Simulation summary

TaCo4Zn in F-43m, cubic / DFT (r2SCAN) / magnetic moment: 0.9 μB/atom
A15 Cr3Ge / DFT (r2SCAN) / magnetic moment: 0.0 μB/atom
AgZn2WO6 in P21/c / DFT (r2SCAN) / magnetic moment: 0.0 μB/atom
BiMgIn2O6 in R3, rhombohedral / DFT (r2SCAN) / magnetic moment: 0.0 μB/atom
CaGeTe2 in R-3m, rhombohedral / DFT (r2SCAN) / magnetic moment: 0.0 μB/atom
EuUO3 in Pnma, orthorhombic / r2SCAN+U / magnetic moment: 1.8 μB/atom
LaFe3Ge2 in P63/mmc, hexagonal / DFT (r2SCAN) / magnetic moment: 1.2 μB/atom
3R delafossite YCuO2 / r2SCAN+rVV10 / magnetic moment: 0.0 μB/atom
TaFeIrNi in Pmmm, orthorhombic / HSE03 / magnetic moment: 0.5 μB/atom
PtTeO3 in C2/m / HSE06+D3 / magnetic moment: 0.0 μB/atom
BaFeRhO6 in P312 / r2SCAN+U / magnetic moment: 0.0 μB/atom
Sr2GaIrO6 in P21/c / DFT (r2SCAN) / magnetic moment: 0.0 μB/atom
cubic RbMnCl3 / r2SCAN+U / magnetic moment: 0.0 μB/atom
Y4CoAl in C2/c, monoclinic / DFT (r2SCAN) / magnetic moment: 0.0 μB/atom
FeSbTe in P21/c / DFT (r2SCAN) / magnetic moment: 0.0 μB/atom
Ir3Co4 in P-1, triclinic, (010) face, 10.4 Å film / DFT (r2SCAN) / magnetic moment: 1.4 μB/atom
BaRu3O12 in R3c / DFT (r2SCAN) / magnetic moment: 0.1 μB/atom
Ba6Rh2P in C2/m / r2SCAN+rVV10 / magnetic moment: 0.0 μB/atom
MnCrS4 in C2/m, monoclinic / r2SCAN+rVV10 / magnetic moment: 0.9 μB/atom
Ag2GeO3 in Aem2, orthorhombic / DFT (r2SCAN) / magnetic moment: 0.0 μB/atom
LiNiO2 in P21/c / r2SCAN+U / magnetic moment: 0.2 μB/atom
α-Zn2V2O7 / r2SCANh / magnetic moment: 0.0 μB/atom
Lu5Ru2O12 in C2/m, monoclinic / DFT (r2SCAN) / magnetic moment: 0.0 μB/atom
EuSb2O4Cl in P4/mmm, tetragonal / DFT (r2SCAN) / magnetic moment: 0.0 μB/atom